{"formula": "RbSbH2Br8", "sg": "P-1", "xc": "r2SCAN+rVV10", "unit cell volume [Å³]": 378.7, "number of formula units Z": 1, "volume per atom [Å³]": 31.56}
{"formula": "copper(I) tetracyanoborate (CuBC4N4)", "sg": "P-43m", "xc": "r2SCAN+D4", "conventional cell volume (10 atoms) [Å³]": 154.9, "volume per atom [Å³]": 15.49}
{"formula": "PSN (Pb2ScNbO6)", "sg": "P4/mmm", "xc": "DFT-r2SCAN", "unit cell volume [Å³]": 134.9, "number of atoms in the cell": 10}
{"formula": "BiCsGeS4", "sg": "P21/c", "xc": "DFT-r2SCAN", "conventional cell volume [Å³]": 836.1, "number of atoms in the cell": 28, "volume per atom [Å³]": 29.86}
{"formula": "lithium metatantalate (LiTaO3)", "sg": "Cmcm", "xc": "DFT-r2SCAN", "cell volume V (20 atoms) [Å³]": 280.2, "volume per atom [Å³]": 14.01}
{"formula": "GaPdNb", "sg": "P-6m2", "xc": "r2SCAN+SOC", "cell volume V (3 atoms) [Å³]": 47.17}
{"formula": "HgPbTe2", "sg": "P3m1", "xc": "DFT (LDA)", "volume of the unit cell (4 atoms) [Å³]": 154.0}
{"formula": "IrMnHf", "sg": "Imma", "xc": "PET-OMat-S (machine-learned potential)", "cell volume V [Å³]": 189.2, "number of formula units Z": 4}
{"formula": "hcp metallic silver", "sg": "P63/mmc", "xc": "DFT-PBEsol", "unit-cell volume (2 atoms) [Å³]": 33.41}
{"formula": "discandium trisulfide (Sc2S3)", "sg": "R-3c", "xc": "DFT-r2SCAN", "conventional cell volume (hexagonal axes, 30 atoms) [Å³]": 635.4, "volume per atom [Å³]": 21.18}
{"formula": "Ni3Ru3Mo4", "sg": "P3m1", "xc": "MACE-MPA-0 (machine-learned potential)", "unit-cell volume [Å³]": 139.5, "number of formula units Z": 1, "volume per atom [Å³]": 13.95}
{"formula": "Hf2MgC", "sg": "R3m", "xc": "DFT-r2SCAN", "volume of the conventional unit cell (hexagonal axes, 12 atoms) [Å³]": 218.7}
{"formula": "CoTa2", "sg": "I4/mcm", "xc": "DFT-PBEsol", "unit cell volume (Z = 4) [Å³]": 180.6}
{"formula": "Sc2Te", "sg": "C2/m", "xc": "PET-MAD-S 1.6 (machine-learned potential)", "cell volume V [Å³]": 634.2, "number of formula units Z": 8}
{"formula": "RbCsGeSe2S", "sg": "C2/m", "xc": "r2SCAN+rVV10", "cell volume V [Å³]": 819.8, "number of formula units Z": 4}
{"formula": "SrCu4Ge3", "sg": "P4/mmm", "xc": "DFT-PBEsol", "cell volume V [Å³]": 133.1, "number of atoms in the cell": 8, "volume per atom [Å³]": 16.63}
{"formula": "CdMgBaGe2", "sg": "F222", "xc": "DFT-r2SCAN", "cell volume (Z = 4) [Å³]": 496.1, "volume per atom [Å³]": 24.80}
{"formula": "In4GaP2Sb3", "sg": "R3m", "xc": "TM", "remark": "doubtful: the cell isn't fully relaxed", "unit cell volume (hexagonal axes) [Å³]": 882.5, "number of formula units Z": 3, "volume per atom [Å³]": 29.42}
{"formula": "ReRaO4", "sg": "I41/a", "xc": "DFT-r2SCAN", "conventional cell volume (Z = 4) [Å³]": 434.6}
{"formula": "SnZn2GeN4", "sg": "Pc", "xc": "PET-MAD-S 1.6 (machine-learned potential)", "volume of the conventional unit cell [Å³]": 198.1, "number of atoms in the cell": 16}
{"formula": "HfTiOS", "sg": "P63mc", "xc": "rev-vdW-DF2", "unit cell volume (Z = 2) [Å³]": 104.6}
{"formula": "Al3GaN4", "sg": "P-43m", "xc": "PET-OMat-S (machine-learned potential)", "cell volume [Å³]": 87.39, "number of formula units Z": 1}
{"formula": "modified-fluorite ruthenia", "xc": "DFT-HSE06", "conventional cell volume (12 atoms) [Å³]": 110.8}
{"formula": "Cu2ZnMg3Sr6", "sg": "Cmmm", "xc": "PET-MAD-S 1.6 (machine-learned potential)", "unit cell volume [Å³]": 767.0, "number of formula units Z": 2}
{"formula": "Pd5Ca", "sg": "P6/mmm", "xc": "vdW-DF-cx", "volume of the unit cell (6 atoms) [Å³]": 105.8}
{"formula": "PdNbSi", "sg": "P-62m", "xc": "r2SCAN+rVV10", "volume of the unit cell (Z = 3) [Å³]": 135.0, "volume per atom [Å³]": 15.00}
{"formula": "AuBi2Sb", "sg": "R-3m", "xc": "PET-OMAD-S (machine-learned potential)", "unit-cell volume (hexagonal axes) [Å³]": 332.5, "number of atoms in the cell": 12}
{"formula": "Hg2SSe", "sg": "P3m1", "xc": "revPBE+D3(BJ)", "unit cell volume [Å³]": 109.7, "number of atoms in the cell": 4}
{"formula": "tetragonal LaOCl", "sg": "P4/nmm", "xc": "vdW-DF3-opt2", "unit cell volume (6 atoms) [Å³]": 115.3}
{"formula": "C6H10O", "sg": "P212121", "xc": "r2SCAN+rVV10", "unit cell volume [Å³]": 530.4, "number of atoms in the cell": 68, "volume per atom [Å³]": 7.800}
{"formula": "Ti3ZrH4", "sg": "Pmmm", "xc": "DFT-PBEsol", "conventional cell volume (8 atoms) [Å³]": 83.44}
{"formula": "trimanganese silicide (Mn3Si)", "sg": "Pmmn", "xc": "DFT-PBEsol", "remark": "doubtful", "unit cell volume [Å³]": 87.11, "number of formula units Z": 2}